| compound | space group | method | D(E) averaged from about 0.2 eV below to about 0.2 eV above EF [states/eV per atom] | modulus of rigidity (Hill average) [GPa] | Young's modulus E in the Hill approximation [GPa] | C11 [GPa] | C12 [GPa] | C44 [GPa] |
|---|---|---|---|---|---|---|---|---|
| TaCoCu4 | F-43m | GGA-PBEsol | 0.413 | 80.78 | 214.6 | 335.7 | 145.2 | 72.35 |